r2SCAN with HSE06 band edges predicts that the point defect Al(Sn) in orthorhombic perovskite SnSrO3 (Pnma, No. 62) (under the most favorable growth conditions for the defect) (remark: further charges may be stable) has a formation energy with Fermi level at valence band top (charge -1) of 2.75 eV. r2SCAN with HSE06 band edges predicts that the point defect S(i) in antifluorite Na2S (Fm-3m, No. 225) (under the most favorable growth conditions for the defect) (remark: further charges may be stable) has a formation energy with Fermi level at valence band top (charge +3) of 1.05 eV, a formation energy with Fermi level at valence band top (charge +2) of 0.44 eV, a formation energy with Fermi level at valence band top (charge +1) of 0.56 eV, a formation energy with Fermi level at valence band top (charge 0) of 1.04 eV, a formation energy with Fermi level at valence band top (charge -1) of 3.88 eV and a formation energy with Fermi level at valence band top (charge -2) of 6.59 eV. r2SCAN with HSE06 band edges predicts that the point defect F(O) in WO3 (P-421m, No. 113) (4e site at (0.24, 0.74, 0.51), most favorable growth conditions for the defect) (remark: further charges may be stable; The perfect crystal gains by a distortion that a defect or a carrier set off in another calculation, so it is probably unstable at 0 K, and these numbers are for the undistorted form; Its formation energy is below zero at every Fermi level, so either the crystal takes up this defect in bulk, or a competing phase that would limit it isn't listed) has a formation energy with Fermi level at valence band top (charge +1) of -2.53 eV. r2SCAN with HSE06 band edges gives the point defect P(C) in B2CS (I-42d, No. 122) (under the most favorable growth conditions for the defect) a formation energy with Fermi level at valence band top (charge +1) of 0.52 eV and a formation energy with Fermi level at valence band top (charge 0) of 2.67 eV. r2SCAN with HSE06 band edges gives Sn on Bi's site in Sr2Bi2O7 (Imma) (site 4d at 0.25 0.25 0.75, in equilibrium with the phases into which the crystal would decompose) a formation energy with Fermi level at valence band top (charge +1) of 0.96 eV, a formation energy with Fermi level at valence band top (charge 0) of 1.59 eV and a formation energy with Fermi level at valence band top (charge -1) of 2.27 eV. r2SCAN+rVV10 with HSE06 band edges predicts that the point defect Tm(Er) in MgEr2Se4 spinel (under the most favorable growth conditions for the defect) has a formation energy with Fermi level at valence band top (charge 0) of 0.00 eV. r2SCAN with HSE06 band edges predicts that the point defect Li(Sr) in Sr2BaO3 (Immm, No. 71) (under the most favorable growth conditions for the defect) (remark: further charges may be stable) has a formation energy with Fermi level at valence band top (charge +1) of 2.05 eV, a formation energy with Fermi level at valence band top (charge 0) of 1.73 eV and a formation energy with Fermi level at valence band top (charge -1) of 2.24 eV. r2SCAN with HSE06 band edges gives Sm on Pb's site in PbUO4 (Pbcm) (in the growth that favours it most) (remark: further charges may be stable) a formation energy with Fermi level at valence band top (charge +1) of -1.13 eV. r2SCAN with HSE06 band edges gives Dy on In's site in CuAu-ordered CuInS2 (in the growth that favours it most) a formation energy with Fermi level at valence band top (charge 0) of 0.93 eV. r2SCAN with HSE06 band edges predicts that the point defect In(Cu) in ordered CuIn0.5Ga0.5O2 (P-3m1, No. 164) (under the most favorable growth conditions for the defect) (remark: further charges may be stable) has a formation energy with Fermi level at valence band top (charge +2) of 0.86 eV, a formation energy with Fermi level at valence band top (charge +1) of 1.52 eV and a formation energy with Fermi level at valence band top (charge 0) of 2.76 eV. r2SCAN with HSE06 band edges gives the point defect Zn(S) in ZnMg2S3 (Cc, No. 9) (Wyck. 4a, frac. coords. 0.38 0.08 0.13, most defect-favoring growth limit) (remark: further charges may be stable) a formation energy with Fermi level at valence band top (charge +3) of -1.68 eV, a formation energy with Fermi level at valence band top (charge +2) of -1.16 eV, a formation energy with Fermi level at valence band top (charge +1) of 0.98 eV, a formation energy with Fermi level at valence band top (charge 0) of 3.49 eV, a formation energy with Fermi level at valence band top (charge -1) of 7.02 eV and a formation energy with Fermi level at valence band top (charge -2) of 11.38 eV. r2SCAN with HSE06 band edges predicts that the point defect v(V) in brannerite-type V2MgO6 (C2/m, No. 12) (under the most favorable growth conditions for the defect) has a formation energy with Fermi level at valence band top (charge +3) of 2.77 eV, a formation energy with Fermi level at valence band top (charge +2) of 3.19 eV, a formation energy with Fermi level at valence band top (charge +1) of 4.42 eV, a formation energy with Fermi level at valence band top (charge 0) of 5.91 eV, a formation energy with Fermi level at valence band top (charge -1) of 7.66 eV and a formation energy with Fermi level at valence band top (charge -2) of 10.66 eV. r2SCAN with HSE06 band edges predicts that the point defect Be(B) in BaSb2B2O7 (R32, No. 155) (under the most favorable growth conditions for the defect) (remark: further charges may be stable) has a formation energy with Fermi level at valence band top (charge 0) of 2.03 eV and a formation energy with Fermi level at valence band top (charge -1) of 2.81 eV. r2SCAN+rVV10 with HSE06 band edges gives Te vacancy in wurtzite ZnTe (P63mc) (in the growth that favours it most) (remark: further charges may be stable) a formation energy with Fermi level at valence band top (charge +2) of 0.93 eV, a formation energy with Fermi level at valence band top (charge +1) of 2.13 eV, a formation energy with Fermi level at valence band top (charge 0) of 2.45 eV, a formation energy with Fermi level at valence band top (charge -1) of 4.01 eV and a formation energy with Fermi level at valence band top (charge -2) of 5.37 eV. r2SCAN with HSE06 band edges predicts that Zr on La's site in La2MgGeO6 (R-3) (in the growth that favours it most) has a formation energy with Fermi level at valence band top (charge +1) of -1.34 eV, a formation energy with Fermi level at valence band top (charge 0) of 3.61 eV, a formation energy with Fermi level at valence band top (charge -1) of 8.95 eV, a formation energy with Fermi level at valence band top (charge -2) of 14.51 eV and a formation energy with Fermi level at valence band top (charge -3) of 20.15 eV. r2SCAN with HSE06 band edges predicts that N on Ge's site in Ge7Si9 (Pm) (site 1b at 0.38 0.5 1.0, in the growth that favours it most) has a formation energy with Fermi level at valence band top (charge 0) of 3.67 eV, a formation energy with Fermi level at valence band top (charge -1) of 4.23 eV and a formation energy with Fermi level at valence band top (charge -2) of 5.75 eV. r2SCAN with HSE06 band edges predicts that the point defect N(O) in smithsonite (ZnCO3) (under the most favorable growth conditions for the defect) has a formation energy with Fermi level at valence band top (charge +1) of 2.28 eV, a formation energy with Fermi level at valence band top (charge 0) of 2.77 eV and a formation energy with Fermi level at valence band top (charge -1) of 5.25 eV. r2SCAN with HSE06 band edges predicts that the point defect V(S) in CoSbS (Pbca, No. 61) (under the most favorable growth conditions for the defect) (remark: further charges may be stable) has a formation energy with Fermi level at valence band top (charge 0) of 2.50 eV, a formation energy with Fermi level at valence band top (charge -1) of 3.10 eV and a formation energy with Fermi level at valence band top (charge -3) of 5.39 eV. r2SCAN+rVV10 with HSE06 band edges predicts that the point defect V(C) in C19H13BrO3S (P-1, No. 2) (Wyckoff position 2i (0.1, 0.12, 0.43), chemical potentials set by the decomposition products) has a formation energy with Fermi level at valence band top (charge 0) of 0.81 eV and a formation energy with Fermi level at valence band top (charge -1) of 4.26 eV. r2SCAN+rVV10 with HSE06 band edges predicts that the point defect V(Se) in ordered Mg0.8Zn0.2Se (R3m, No. 160) (Wyck. 3a, frac. coords. 0 0 0.75, most defect-favoring growth limit) has a formation energy with Fermi level at valence band top (charge +2) of -0.62 eV, a formation energy with Fermi level at valence band top (charge +1) of 1.03 eV, a formation energy with Fermi level at valence band top (charge 0) of 2.46 eV, a formation energy with Fermi level at valence band top (charge -1) of 5.64 eV and a formation energy with Fermi level at valence band top (charge -2) of 9.36 eV. r2SCAN with HSE06 band edges gives the point defect Al(Zn) in ZnCa2N2 (I4/mmm, No. 139) (under the most favorable growth conditions for the defect) a formation energy with Fermi level at valence band top (charge +1) of 0.64 eV. r2SCAN with HSE06 band edges predicts that interstitial H in InAlO3 (P63/mmc) (in the growth that favours it most) has a formation energy with Fermi level at valence band top (charge +1) of -1.33 eV and a formation energy with Fermi level at valence band top (charge -1) of 6.10 eV. r2SCAN with HSE06 band edges predicts that Cl on S's site in Ag4P2S7 (C2/c) (site 8f at 0.0 0.37 0.6, in the growth that favours it most) has a formation energy with Fermi level at valence band top (charge +1) of -0.14 eV, a formation energy with Fermi level at valence band top (charge 0) of 1.55 eV and a formation energy with Fermi level at valence band top (charge -1) of 2.92 eV. r2SCAN with HSE06 band edges predicts that the point defect Ti(i) in TiSrN2 (P4/nmm, No. 129) (under the most favorable growth conditions for the defect) (remark: further charges may be stable) has a formation energy with Fermi level at valence band top (charge +1) of 2.44 eV and a formation energy with Fermi level at valence band top (charge 0) of 4.39 eV. r2SCAN with HSE06 band edges gives N on O's site in Cu2O3 (Fdd2) (site 16b at 0.02 0.33 0.12, in equilibrium with the phases into which the crystal would decompose) a formation energy with Fermi level at valence band top (charge +2) of 2.56 eV, a formation energy with Fermi level at valence band top (charge +1) of 2.40 eV and a formation energy with Fermi level at valence band top (charge 0) of 3.31 eV. r2SCAN with HSE06 band edges gives F on Se's site in rock-salt MgSe (Fm-3m) (in the growth that favours it most) a formation energy with Fermi level at valence band top (charge +1) of -0.91 eV, a formation energy with Fermi level at valence band top (charge 0) of 1.73 eV and a formation energy with Fermi level at valence band top (charge -1) of 4.98 eV. r2SCAN with HSE06 band edges gives O on P's site in CdGa4P4S (R3m) (site 3a at 0 0 0.05, in the growth that favours it most) a formation energy with Fermi level at valence band top (charge +1) of 0.96 eV, a formation energy with Fermi level at valence band top (charge 0) of 2.24 eV and a formation energy with Fermi level at valence band top (charge -1) of 3.54 eV. r2SCAN+rVV10 with HSE06 band edges gives the point defect Mg(In) in In2GeSe (I-42d, No. 122) (under the most favorable growth conditions for the defect) a formation energy with Fermi level at valence band top (charge 0) of 1.80 eV and a formation energy with Fermi level at valence band top (charge -1) of 1.95 eV. r2SCAN with HSE06 band edges gives Sn on Ag's site in Ag2BeSnS4 (I-4) (site 2c at 0 0.5 0.25, in the growth that favours it most) a formation energy with Fermi level at valence band top (charge +3) of -0.22 eV, a formation energy with Fermi level at valence band top (charge +2) of -0.03 eV, a formation energy with Fermi level at valence band top (charge +1) of 0.37 eV, a formation energy with Fermi level at valence band top (charge 0) of 2.34 eV and a formation energy with Fermi level at valence band top (charge -1) of 3.95 eV. r2SCAN+rVV10 with HSE06 band edges predicts that the point defect P(Se) in trigonal Se (under the most favorable growth conditions for the defect) has a formation energy with Fermi level at valence band top (charge -1) of 1.53 eV. r2SCAN with HSE06 band edges predicts that the point defect F(S) in Ca2P2S6 (P21/c, No. 14) (4e site at (0.08, 0.19, 0.93), most favorable growth conditions for the defect) (remark: further charges may be stable) has a formation energy with Fermi level at valence band top (charge +1) of -0.30 eV and a formation energy with Fermi level at valence band top (charge -1) of 3.49 eV. r2SCAN+rVV10 with HSE06 band edges predicts that the point defect F(S) in InScS3 (Cmc21, No. 36) (Wyck. 4a, frac. coords. 0 0.06 0.75, most defect-favoring growth limit) has a formation energy with Fermi level at valence band top (charge +1) of -0.14 eV and a formation energy with Fermi level at valence band top (charge -1) of 3.18 eV.